First-principles data

* Ba2ScTiS6 (#166): r²SCAN hyperbolic bandwidth 0.00 eV, average interband ε₂ between 800 and 2500 nm 3.0